Calculations on the Ge (110)/AlInAs₂ (112) [zincblende (110)] interface, lattice match 2 with r²SCAN+rVV10 with dielectric-dependent hybrid r²SCAN band edges (remark: not checked against measurements) yield a VBO (Ge relative to AlInAs₂) of 0.78 eV and a CBO (Ge relative to AlInAs₂) of -0.20 eV.